Calculated properties

| compound | space group | system | functional | result |
|---|---|---|---|---|
| C15H10KNO5 | P21, no. 4 | - | r2SCAN+rVV10 | E above hull 175 meV per atom; cohesive energy Ec 5.38 eV atom⁻¹; theoretical density 1.74 g/cc |
| Ba2S2Se2Sn | P21/m, no. 11 | T = 300 K | r2SCAN+rVV10 | size of cubic forces relative to harmonic forces in per cent for classical thermal motion 20; percentage of the inverse lifetime of heat-carrying phonons due to four-phonon collisions 19; percentage contribution of tunneling to thermal conductivity 18 |
| Al6CoLa | P4/mmm, no. 123 | - | DFT-r2SCAN | electron-phonon resistivity at 300 K 20 micro-ohm cm |
| RbKC2O2 | Cmcm | +3% uniaxial strain along [010] | DFT-PBEsol | electron band mass 0.65 m0 |